First-principles data

Formula & Space group & Method & Result \\
\hline
TaNb & P21/m & vdW-DF & cell volume 74.79 Å³; number of formula units Z 2 \\
Zr4S2Se5Te & P3m1 & optB88-vdW & cell volume 313.0 Å³; number of atoms in the cell 12 \\
Hf2IrPd & Cmcm & DFT (r2SCAN) & cell volume (Z = 4) 292.7 Å³ \\
Cs2ZrPCl & P-6m2 & DFT (PBEsol) & cell volume 194.6 Å³; number of atoms in the cell 5 \\
Al4P3As & P-4m2 & GFN1-xTB (tight binding) & cell volume (8 atoms) 171.6 Å³ \\